## EuMnOsP₂ in I4̄m2
DFT-r2SCAN results
cell volume per atom: 17.4 Å³ per atom

## Mg₃SnSe₂Te₂ in R3m, -2.4% (112̄0) biaxial strain
PET-MAD-S 1.6 (machine-learned potential) results
cell volume per atom: 24.3 Å³ per atom